Simulation summary

compound; space group; method; total spin moment [μB per formula unit]
monoclinic Ba2CeMg2Bi4; C2/m; r2SCAN+rVV10; 0.00